crystal & space group & functional & result \\
\hline
LiS$_2$Sc & P3m1, No. 156 & SevenNet-l3i5 (machine-learned potential) & cell volume V 281.9 Å³; number of atoms in the cell 12; volume per atom 23.49 Å³ \\
BeCr$_8$F$_{48}$Mg$_3$ & P$\bar{1}$, No. 2 & r²SCAN+U+rVV10 & cell volume 690.6 Å³; number of formula units Z 1; volume per atom 11.51 Å³ \\
Co2Si & I4/mcm & r2SCAN & conventional cell volume (12 atoms) 131.6 Å³ \\
Cs$_2$Ge$_3$MgSe$_8$ & P2$_1$2$_1$2$_1$, No. 19 & optB86b-vdW & conventional cell volume 1723 Å³; number of formula units Z 4; volume per atom 30.76 Å³ \\
FGa$_2$La$_6$N & Fm$\bar{3}$m, No. 225 & r²SCAN+rVV10 & unit-cell volume (40 atoms) 1016 Å³ \\
BiIn$_{15}$O$_{48}$Sc$_{16}$ & R3, No. 146 & r²SCANh & cell volume V (hexagonal axes, 240 atoms) 2930 Å³; volume per atom 12.21 Å³ \\
In$_2$Mg$_6$Zn & P$\bar{6}$2m, No. 189 & SevenNet-0 (machine-learned potential) & volume of the conventional unit cell 199.2 Å³; number of formula units Z 1 \\
rock-salt sodium hydride & - & vdW-DF-cx & volume of the conventional unit cell 115.3 Å³; number of formula units Z 4 \\
Ag$_4$S$_2$SiSnTe$_4$ & Cm, No. 8 & PBEsol & volume of the conventional unit cell (24 atoms) 656.3 Å³; volume per atom 27.35 Å³ \\
GeS$_3$SeSn & P3m1, No. 156 & r²SCAN+D3(BJ) & cell volume 132.3 Å³; number of formula units Z 1 \\
Sb2S3 & Fdd2 & PBEsol & unit cell volume (Z = 8) 1048 Å³; volume per atom 26.20 Å³ \\
ErTb$_6$Te$_8$ & Fm$\bar{3}$m, No. 225 & r2SCAN & unit cell volume 1858 Å³; number of atoms in the cell 60 \\
In5N3As2 & R-3m & HSE06 & unit-cell volume (hexagonal axes, Z = 3) 490.3 Å³; volume per atom 16.34 Å³ \\
AlGa$_3$In$_2$N$_6$ & P1, No. 1 & SOGGA11 & unit cell volume 149.6 Å³; number of atoms in the cell 12 \\
rutile germanium dioxide & - & LDA & unit cell volume (6 atoms) 54.46 Å³ \\
K3GeSe3 & C2/m & LDA & conventional cell volume (Z = 4) 812.4 Å³ \\